DFT results

| crystal | symmetry | theory | result |
|---|---|---|---|
| Cs3OCl | Pnma, No. 62 | r2SCAN+rVV10 and r2SCAN | Fröhlich polaron constant α of conduction electrons 2.72; electron polaron binding energy 83 meV; conduction-band polaron mass 0.65 m_e; mean energy of the longitudinal polar phonons 29 meV |
| Cu2MgSn3S8 | R-3m, No. 166 | r2SCAN | Fröhlich polaron constant α of conduction electrons 0.351; electron polaron binding energy 11 meV; conduction-band polaron mass 0.15 m_e; mean energy of the longitudinal polar phonons 30 meV |
| MgIn2SnO6 | R3, No. 146 | r2SCAN | Fröhlich polaron constant α of conduction electrons 1.11; electron polaron binding energy 80 meV; conduction-band polaron mass 0.31 m_e; mean energy of the longitudinal polar phonons 72 meV |
| Sr2MgP2 | Ibam, No. 72 | r2SCAN+rVV10 and r2SCAN | Fröhlich polaron constant α of conduction electrons 1.09; electron polaron binding energy 37 meV; conduction-band polaron mass 0.50 m_e; valence-band Fröhlich constant 1.28; hole polaron stabilization energy 43 meV; polaron effective mass m_p* (holes) 0.68 m_e |
| AgBiZrS4 | Imma | r2SCAN | Fröhlich polaron constant α of conduction electrons 1.13; electron polaron binding energy 36 meV; conduction-band polaron mass 0.56 m_e; valence-band Fröhlich constant 1.24; hole polaron stabilization energy 39 meV |
| InTaO4 | C2/m, No. 12 | r2SCAN | Fröhlich polaron constant α of conduction electrons 2.18; electron polaron binding energy 162 meV; conduction-band polaron mass 1.1 m_e; valence-band Fröhlich constant 5.59; mean energy of the longitudinal polar phonons 72 meV |
| FePS | P21/c, No. 14 | r2SCAN | Fröhlich polaron constant α of conduction electrons 0.359; electron polaron binding energy 21 meV; conduction-band polaron mass 2.1 m_e; mean energy of the longitudinal polar phonons 57 meV |
| V2O5 | Pnma, No. 62 | r2SCAN+rVV10 and r2SCAN | Fröhlich polaron constant α of conduction electrons 4.07; electron polaron binding energy 302 meV; valence-band Fröhlich constant 3.78; hole polaron stabilization energy 295 meV; mean energy of the longitudinal polar phonons 76 meV |
| CuMg2InS4 | I-42m, No. 121 | r2SCAN | Fröhlich polaron constant α of conduction electrons 0.507; electron polaron binding energy 22 meV; conduction-band polaron mass 0.25 m_e; valence-band Fröhlich constant 1.54; hole polaron stabilization energy 68 meV |